First-principles data

V<sub>4</sub>GeTe<sub>8</sub> [No. 216]
functional: SevenNet-l3i5 (machine-learned potential)
unit-cell volume (Z = 4): 1401 Å³

Zn<sub>2</sub>CdMg<sub>2</sub>S<sub>5</sub> [No. 119]
functional: MACE-MPA-0 (machine-learned potential)
unit-cell volume: 450.3 Å³
number of formula units Z: 2

TaNb5N6 [P-6]
functional: HSE
unit-cell volume (Z = 1): 134.9 Å³
volume per atom: 11.24 Å³

Gd2PdN2 [I4/mmm]
functional: r²SCAN
unit-cell volume: 156.1 Å³
number of formula units Z: 2
volume per atom: 15.61 Å³

Cu<sub>4</sub>Ir<sub>2</sub>La<sub>3</sub> [No. 12]
functional: r²SCAN
unit-cell volume: 375.8 Å³
number of formula units Z: 2

In<sub>2</sub>Mn<sub>3</sub>O<sub>8</sub> [No. 5]
functional: GGA-PBE
unit-cell volume (26 atoms): 301.6 Å³

InAgS<sub>2</sub>O<sub>8</sub> [No. 12]
functional: MACE-MPA-0 (machine-learned potential)
unit-cell volume (Z = 2): 351.9 Å³
volume per atom: 14.66 Å³

C-type lanthana
functional: BEEF-vdW
unit-cell volume (Z = 16): 1504 Å³
volume per atom: 18.80 Å³